- AgCs2FrAt4 (I-4m2): r²SCAN+rVV10 volume of the unit cell (16 atoms) 756.5 Å³, volume per atom 47.28 Å³
- CrAg3ClO4 (P4/nmm): GGA-PBE volume of the unit cell 297.5 Å³, number of atoms in the cell 18
- In3Ag2LiO6 (C2/m): r²SCAN cell volume 346.6 Å³, number of atoms in the cell 24
- Al7Sn (P4/mmm): GGA-PBEsol unit-cell volume (8 atoms) 140.9 Å³
- MnGeO4 (I41md): r²SCAN cell volume V (Z = 4) 222.2 Å³, volume per atom 9.260 Å³
- GaCuPt4Ge (P4/mmm): r²SCAN volume of the unit cell (Z = 1) 105.6 Å³
- galena (PbS) (Fm-3m): rev-vdW-DF2 conventional cell volume 221.4 Å³, number of atoms in the cell 8, volume per atom 27.67 Å³
- Ag4Ni7 (C2/m): SevenNet-l3i5 (machine-learned potential) cell volume (22 atoms) 298.6 Å³
- Rh3TaGe3 (P1): r²SCAN unit cell volume 1251 Å³, number of atoms in the cell 77
- TiNb2HfSi8 (Amm2): PW91 unit-cell volume 370.2 Å³, number of formula units Z 2
- Sn2GeSi7 (Imm2): PET-MAD-S 1.6 (machine-learned potential) volume of the conventional unit cell 460.8 Å³, number of atoms in the cell 20
- Ga2In6PNAs6 (P1): GGA-PBEsol unit cell volume (Z = 1) 393.4 Å³
- Be2CsF5 (C2): r²SCAN volume of the conventional unit cell 249.8 Å³, number of formula units Z 2
- NaGe2H2(OH) (P-3m1): r²SCAN+rVV10 cell volume 203.7 Å³, number of formula units Z 2
- MoZrGe (P-62m): r²SCAN volume of the conventional unit cell 157.7 Å³, number of formula units Z 3, volume per atom 17.52 Å³
- CuAsSe (Pnma): r²SCAN volume of the unit cell (Z = 4) 257.2 Å³, volume per atom 21.43 Å³
- AlIn3N4 (Pm): r²SCAN unit-cell volume 113.5 Å³, number of atoms in the cell 8
- Rh2SrGeSi (I4mm): r²SCAN unit-cell volume 185.2 Å³, number of formula units Z 2
- CaBaCO3F2 (P63/mmc): SevenNet-0 (machine-learned potential) unit cell volume (Z = 2) 227.2 Å³
- AlCu3S4 (I-42m): r²SCAN volume of the unit cell 286.3 Å³, number of atoms in the cell 16
- AlPO4 (Cmcm): r²SCAN cell volume V 230.7 Å³, number of formula units Z 4, volume per atom 9.612 Å³
- MoTiSi4 (F222): MACE-MPA-0 (machine-learned potential) unit-cell volume 329.5 Å³, number of atoms in the cell 24
- Tl2PdO2 (Cmc21): r²SCAN0 volume of the unit cell (20 atoms) 404.0 Å³
- CsCl-type ZnSc: r²SCAN unit cell volume (Z = 1) 36.94 Å³